Calculations on KGaMo2O8 (C2/c) with r²SCAN yield a density-of-states mass of conduction electrons of 7.8 m_e, an effective density of states at the conduction band edge at 300 K of 5.4e+20 cm^-3, a gap to the next-higher conduction band of 0.00 eV, an effective hole mass of 12 m_e, a DOS effective mass m*<sub>DOS</sub> (holes) of 11 m_e and an effective DOS N<sub>v</sub> (T = 300 K) of 9.6e+20 cm^-3.
With r²SCAN+rVV10 with HSE06 band edges, we obtain for interstitial H in CsSmSiS4 (P212121) (remark: 4f levels left out) a transition level (+/−) above E<sub>v</sub> of 2.44 eV and a transition level (+/−) below E<sub>c</sub> of 1.38 eV.
Calculations on Sc<sub>2</sub>Y<sub>2</sub>Si<sub>2</sub>N (I4/mmm, no. 139) with r²SCAN yield a saturation magnetization of 0.073 T and a spin polarization at E<sub>F</sub> of 62 %.
Calculations on ZrSi2 on InAlP2(001) with r²SCAN with HSE06 band edges (remark: this method failed a lab check: a barrier's change between two contacts on one III–V crystal; this method failed a lab check: a barrier's change between two nitrides or other such compounds on Si or Ge) yield an n-type barrier height of 1.17 eV and a p-type barrier height of 1.07 eV.